* a-In26.3Sn7.1Zn3.5Al2.4O60.7: r2SCAN+rVV10 (remark: a learned potential made the glass) density 6.66 g/cm³